DFT results

## orthorhombic CaBiO₂I (space group Cmcm)
HSE06 results
volume of the unit cell: 435.2 Å³
number of atoms in the cell: 20

## cubic Fe₂Ni (space group Fd-3m)
EAM (force field) results
volume of the unit cell: 295.8 Å³
number of formula units Z: 8
volume per atom: 12.33 Å³

## orthorhombic Ni₂AlAs (space group Pmc2₁)
PBEsol results
cell volume: 104.2 Å³
number of atoms in the cell: 8
volume per atom: 13.02 Å³

## cubic Ba₂UNiO₆ (space group Fm-3m)
CHGNet 0.3.0 (machine-learned potential) results
conventional cell volume (Z = 4): 595.3 Å³

## rhombohedral Rb₄PbP₂ (space group R-3m)
PBEsol+D3 results
cell volume V (hexagonal axes): 849.8 Å³
number of formula units Z: 3

## Zr2NbN3 (space group P-3m1)
PBEsol results
cell volume (6 atoms): 67.59 Å³

## trigonal BaMgAg₂In₂ (space group P-3m1)
PBEsol results
unit cell volume (Z = 1): 154.1 Å³
volume per atom: 25.68 Å³

## monoclinic CdNiV₃O₁₀ (space group C2/m)
PBE+U results
volume of the conventional unit cell: 789.0 Å³
number of atoms in the cell: 60

## rhombohedral CaAl₂HfO₆ (space group R32)
r²SCAN+rVV10 results
unit-cell volume (hexagonal axes, Z = 3): 291.0 Å³

## cubic Mg₃SbAsP₄ (space group P-43m)
PBEsol results
unit cell volume: 214.5 Å³
number of atoms in the cell: 9

## tetragonal Ba₂SrCaTi₄O₁₂ (space group I4/mmm)
PBEsol results
unit cell volume: 485.0 Å³
number of atoms in the cell: 40

## triclinic K₇Ca₈Bi₈ZnCl₄₈ (space group P1)
HSEsol results
unit cell volume (72 atoms): 2279 Å³
volume per atom: 31.65 Å³

## trigonal Ni₂Co₃AgAl₆ (space group P-3m1)
PET-OMat-S (machine-learned potential) results
unit-cell volume (12 atoms): 151.1 Å³
volume per atom: 12.59 Å³

## monoclinic V₈GeSi₉As₆ (space group Cm)
r2SCAN results
unit cell volume: 679.7 Å³
number of formula units Z: 2

## B3 TiC
PBEsol results
unit cell volume (8 atoms): 102.8 Å³

## monoclinic La₃CuO₆ (space group P2/m)
r²SCAN+U results
unit cell volume (10 atoms): 148.7 Å³

## orthorhombic Ba₃Zn₃Si₂ (space group Cmcm)
r2SCAN results
volume of the conventional unit cell (Z = 4): 923.8 Å³

## tetragonal Co₂Pt₂Ni₃Al₇ (space group P4/mmm)
HISS results
cell volume V (14 atoms): 170.2 Å³

## Li16Al4SiTe12 (space group I23)
HSE06 results
conventional cell volume: 1558 Å³
number of atoms in the cell: 66

## antifluorite Na₂Se
PBEsol+D3(BJ) results
cell volume (12 atoms): 293.6 Å³

## half-Heusler TbNiSb (space group F-43m)
PET-OMat-S (machine-learned potential) results
volume of the conventional unit cell: 258.2 Å³
number of atoms in the cell: 12

## CdGaAlSTeSe2 (space group P1)
r2SCAN results
unit cell volume (Z = 1): 189.5 Å³
volume per atom: 27.08 Å³

## TiSiN2O (space group Cm)
PBEsol results
conventional cell volume (20 atoms): 260.2 Å³

## tetragonal AgCuZn₂ (space group I-4m2)
r2SCAN results
volume of the conventional unit cell: 112.4 Å³
number of formula units Z: 2

## rhombohedral RbLi₂AsCl₆ (space group R-3)
SevenNet-l3i5 (machine-learned potential) results
volume of the unit cell (hexagonal axes): 856.4 Å³
number of atoms in the cell: 30
volume per atom: 28.55 Å³

## tetragonal CuAlTe₂ (space group I-42d)
PBE results
volume of the unit cell: 449.6 Å³
number of atoms in the cell: 16

## tetragonal Li₂Bi₂ZrO₄Se₂ (space group I4/mmm)
rev-vdW-DF2 results
unit cell volume (Z = 2): 343.9 Å³

## cubic Ga₄SbAs₃ (space group P-43m)
PBEsol results
unit cell volume: 195.1 Å³
number of atoms in the cell: 8

## NdCo3Ga2 (space group Cmmm)
r2SCAN results
conventional cell volume (Z = 2): 187.0 Å³

## orthorhombic Ba₅Ru₃O₁₂ (space group Pnma)
r2SCAN results
volume of the conventional unit cell (Z = 4): 1270 Å³
volume per atom: 15.87 Å³

## alpha-Ge
LDA results
unit cell volume: 177.7 Å³
number of atoms in the cell: 8

## Ag2ICl (space group P4/mmm)
r²SCAN+D3(BJ) results
unit cell volume: 98.62 Å³
number of atoms in the cell: 4